DFT results

r2SCAN meta-GGA run on orthorhombic HfBe(001) surface (Cmcm), HfBe-terminated, with HfBe beneath finished: surface energy per unit area = 2.2 J/m²
r2SCAN meta-GGA run on monoclinic Al3MoSi2O10(001) surface (Pm) finished: surface energy per unit area = 0.9 J/m²
r2SCAN+rVV10 run on orthorhombic BaLaAgTe2S(100) surface (Cmcm), BaLaAgTe2S-terminated, with BaLaAgTe2S beneath finished: surface energy per unit area = 0.8 J/m²
WC run on tetragonal Hf2TiCrN4(100) surface (I-4m2), film 6.6 angstroms in thickness (remark: doubtful: it includes the strain energy of another functional's geometry) finished: surface energy per unit area = 1.6 J/m²
r2SCAN+D3(BJ)+SOC run on tetragonal MoIr5Al4(101) surface (P4/mmm), film 11.4 angstroms in thickness (remark: doubtful: it includes the strain energy of another functional's geometry) finished: surface energy per unit area = 3.4 J/m²
MS0 run on tetragonal ZrCoGe(100) surface (P4/nmm), film 3.8 angstroms in thickness (remark: doubtful: it includes the strain energy of another functional's geometry) finished: surface energy per unit area = 2.2 J/m²
DFT (PBEsol) run on orthorhombic ZrNiSi2(001) surface (Cmcm), film 13.4 angstroms in thickness finished: surface energy per unit area = 1.7 J/m²
DFT (PBEsol) run on RuAl2 (I4/mmm), (101) surface, 5.9 Å film finished: surface energy per unit area = 2.5 J/m²
r2SCAN meta-GGA run on tetragonal Ba4Sr4Ca4H5F19(111) surface (P-42m) finished: surface energy per unit area = 0.5 J/m²
r2SCAN meta-GGA run on HfFeAl (Amm2), (001) surface finished: surface energy per unit area = 2.2 J/m²
DFT (PBEsol) run on monoclinic Bi4In8Ga4O21(10-2) surface (Cm) finished: surface energy per unit area = 0.9 J/m²
r2SCAN+rVV10 run on orthorhombic ordered Hg0.75Cd0.25Se(110) surface (Pmn21) finished: surface energy per unit area = 0.3 J/m²
vdW-DF-cx run on monoclinic Rb5H3Cl2(010) surface (C2/m), film 6.5 angstroms in thickness (remark: doubtful: it includes the strain energy of another functional's geometry) finished: surface energy per unit area = 0.4 J/m²
r2SCAN meta-GGA run on Zn7Ge(SH)12F4 (C2), (111) surface (remark: may be polar) finished: surface energy per unit area = 0.2 J/m²
r2SCAN+rVV10 run on hexagonal Ti5Sn3(0001) surface (P63/mcm) finished: surface energy per unit area = 1.7 J/m²
r2SCAN meta-GGA run on A15 V3Ge(321) surface finished: surface energy per unit area = 2.4 J/m²
r2SCAN meta-GGA run on tetragonal Li14Mg4Cd2ZnSi7Te28(107) surface (I-4) (remark: may be polar) finished: surface energy per unit area = 0.4 J/m²
r2SCAN meta-GGA run on tetragonal In3BiTe4(100) surface (I4/mmm), film 15.6 angstroms in thickness finished: surface energy per unit area = 0.3 J/m²
DFT-LDA run on orthorhombic Na2PtS2(010) surface (Immm), film 13.2 angstroms in thickness (remark: doubtful: it includes the strain energy of another functional's geometry) finished: surface energy per unit area = 0.4 J/m²
r2SCAN meta-GGA run on Cs4Hg3ZnIn2Al2Te12 (C2), (11-1) surface (remark: may be polar) finished: surface energy per unit area = 0.2 J/m²
r2SCAN+rVV10 run on orthorhombic BaLaAuTe3(130) surface (Cmcm), Au-terminated, with BaTe beneath finished: surface energy per unit area = 0.5 J/m²
r2SCAN+U run on rhombohedral VSiF6(01-12) surface (R-3), F-terminated, with 2 F beneath finished: surface energy per unit area = 0.5 J/m²
DFT (PBEsol) run on hexagonal Nb6FeAs2(10-10) surface (P-62m), film 12.2 angstroms in thickness finished: surface energy per unit area = 1.9 J/m²
r2SCAN meta-GGA run on tetragonal AgCu2SbSe4(110) surface (I-42m) finished: surface energy per unit area = 0.3 J/m²
r2SCAN meta-GGA run on Ca2Fe7O11 (C2/m), (001) surface, ending in half a plane of O over Fe and O finished: surface energy per unit area = 1.4 J/m²
r2SCAN meta-GGA run on triclinic Y4Al4O11(11-2) surface (P1) finished: surface energy per unit area = 1.5 J/m²
r2SCAN meta-GGA run on monoclinic AlNbO4(001) surface finished: surface energy per unit area = 0.9 J/m²
DFT-LDA run on orthorhombic TiRh6Al5(010) surface (Cmmm), film 12.6 angstroms in thickness (remark: doubtful: it includes the strain energy of another functional's geometry) finished: surface energy per unit area = 2.0 J/m²
r2SCAN meta-GGA run on monoclinic Ru2Co3(100) surface (C2/m), film 7.2 angstroms in thickness finished: surface energy per unit area = 2.7 J/m²
r2SCAN+rVV10 run on LiH (F-43m), (210) surface finished: surface energy per unit area = 0.7 J/m²
r2SCAN meta-GGA run on chalcopyrite CuGaSe2(102) surface finished: surface energy per unit area = 0.5 J/m²
vdW-DF run on rhombohedral CdInPSe(11-20) surface (R3m), film 10.5 angstroms in thickness (remark: doubtful: it includes the strain energy of another functional's geometry) finished: surface energy per unit area = 0.5 J/m²